HSE06 gives ZnTa3B8 (P6/mmm) a cell volume (Z = 1) of 110.8 Å³ and a volume per atom of 9.229 Å³.
PBEsol gives TaTiO4 (Cmmm) a unit-cell volume of 133.2 Å³ and a number of atoms in the cell of 12.